Calculated properties

| Crystal | Space group | Functional | Result |
|---|---|---|---|
| Cu2PdF8 | C2/m | r2SCAN+U+rVV10 | average QTAIM charge of Cu 1.46 e; average QTAIM charge of Pd 1.91 e; average QTAIM charge of F -0.61 e |
| Ba6Au2Zn | Fmmm | r2SCAN+rVV10 | average QTAIM charge of Ba 0.79 e; average QTAIM charge of Au -1.68 e; average QTAIM charge of Zn -1.35 e |